DFT results

Mn$_7$(PO$_4$)$_6$ in P$\bar{1}$, No. 2 / HSE / maximum absolute local magnetic moment on Mn (atomic-sphere integration): 4.33 μ_B
NbAs2 in C2/m, started as C2/m / PET-OMat-S (machine-learned potential) / G$_H$: 69.99 GPa / VRH Young's modulus: 173.3 GPa / Poisson's ratio (Voigt–Reuss–Hill average): 0.238 / longitudinal wave velocity of the polycrystalline aggregate: 5.306 km/s / transverse sound velocity v$_t$ of the polycrystalline aggregate: 3.112 km/s / Debye temperature from elastic constants: 387.7 K
TlCrP$_2$S$_7$ in C2, No. 5 / r²SCAN / effective mass of electrons: 3.90 mₑ
Ru2NiAl3 in P4/mmm, +0.8% uniaxial strain along [001] / r²SCAN / calculated electronic band gap: 0.00 eV
W-V compound W$_3$V in Fm$\bar{3}$m, No. 225 / HISS / cell volume per atom: 15.0 A^3/atom
Hf$_3$ZrSeTe$_7$ in Cm, No. 8, two-dimensional (2D) nanosheet, 1L / r2SCAN+D3(BJ) / formation energy per atom: -0.97 eV per atom
Co-Nb-In compound Co$_2$NbIn in Fm$\bar{3}$m, No. 225 / r²SCAN / magnetization M: 0.50 μ_B/atom
Hf-Cr-Ga compound Hf$_6$CrGa$_2$ in P$\bar{6}$2m, No. 189 / r²SCAN / mean Hf Bader volume: 18.1 Å^3 / mean Cr Bader volume: 20.8 Å^3 / mean Ga Bader volume: 23.7 Å^3